Simulation summary

Within an optimally tuned hybrid (PBE-based), ordered Mg0.5Hg0.5Te in #122 is found to have a tuned short-range exact-exchange admixture of 31.6 % and a spread of the Wannier function used for tuning of 8.57 Å².
Within r²SCAN, BaAuNpO6 in C2 is found to have an enthalpy of formation of -2.08 eV/atom.
Zn2Pd6La3 in #229 was studied in r²SCAN, where its electron occupation of the 3d subshell per zinc atom equals 10 and its occupied Zn 3d band centre relative to E_F equals -7.34 eV.
MoLaSr2O6 in #12 was studied in r²SCAN+U, where its average atomic basin volume of strontium from Bader analysis equals 17.4 Å3, its average atomic basin volume of lanthanum from Bader analysis equals 18.1 Å3, its average atomic basin volume of molybdenum from Bader analysis equals 9.3 Å3 and its average atomic basin volume of oxygen from Bader analysis equals 14.7 Å3.
Within r²SCAN+U, CoZnSi2O6 in #15 is found to have a minimum silicon–oxygen bond distance d_min of 1.61 Å, a minimum zinc–oxygen bond distance d_min of 1.92 Å and a minimum cobalt–oxygen bond distance d_min of 2.04 Å.
AuNb4SiC2 in #187 was studied in PBEsol, where its lowest Γ-point phonon frequency excluding acoustic modes (imaginary reported as negative) equals 81.62 1/cm, its phonon-limited in-plane resistivity ρ_ab at 300 K equals 41.96 μΩ cm, its phonon contribution to the c-axis resistivity at 300 K equals 84.10 μΩ cm, its EPC constant λ equals 0.662 and its electronic mean free path ℓ at 300 K equals 3.189 nm.
BeHg3S2Se2 in Fmm2 (+2% biaxial strain in the (001) plane) was studied in r²SCANh, where its volume per atom equals 24.2 Å^3/atom.
Within r²SCAN, Al3InAu4La2 in #115 is found to have a calculated E_gap with SO coupling of 0.00 eV.
Within r²SCAN, BaNi3Cu2 in P6/mmm is found to have an average atomic basin volume of barium from Bader analysis of 21.9 Å3, an average atomic basin volume of nickel from Bader analysis of 14.5 Å3 and an average atomic basin volume of copper from Bader analysis of 13.3 Å3.
Within r²SCAN+rVV10, CsTlVS3 in P-1 is found to have an electron m* at 10° relative to [1−1−1] of 2.0 m₀, an electron m* at 18° relative to [1−11] of 4.3 m₀ and an electron m* at 16° relative to [110] of 7.4 m₀.
Within r²SCAN+rVV10, a-(Zr0.89Hf0.11)O2 (remark: a learned potential made the glass) is found to have a harmonic specific heat at 100 K of 0.165 J/g·K, a harmonic specific heat at 150 K of 0.261 J/g·K, a harmonic specific heat at 200 K of 0.335 J/g·K, a harmonic specific heat at 250 K of 0.389 J/g·K, a harmonic specific heat at 300 K of 0.428 J/g·K and a harmonic specific heat at 400 K of 0.477 J/g·K.
Within PET-OMat-S (machine-learned potential), Pt5ScSb in #123 (ε_[100] = +3.6%, uniaxial) is found to have a volume per atom of 17.9 Å^3/atom.